Calculated properties

Formula & Space group & Functional & Result \\
\hline
Y$_2$BiO$_2$ & I4/mmm & r2SCAN & unit cell volume (10 atoms) 201.9 Å³ \\
Fe$_3$Ni & P4/mmm & r2SCAN & volume of the conventional unit cell (Z = 1) 46.24 Å³; volume per atom 11.56 Å³ \\